NiSi3U2 [P6/mmm] / DFT-r2SCAN / volume that the moments add: 6.87 % / magnetic deformation: 1.64 %